r2SCAN+rVV10 gives a (10-14)-oriented surface of S2TlTm (R-3m) (terminated by S over TlTm) an outward relaxation of surface S atoms relative to the slab center of -0.08 Å.
r2SCAN meta-GGA gives a (0 0 1)-oriented surface of Ga3Mg9Sr (C2/m) (terminated by half a plane of MgGa over 2 Mg) an outward relaxation of surface Mg atoms relative to the slab center of 0.14 Å and an outward relaxation of surface Ga atoms relative to the slab center of -0.29 Å.